PrCuAl3 [I4mm] by DFT-r2SCAN -> work of adhesion at the interface with Al(111) calculated with the r2SCAN functional 1.88 J/m2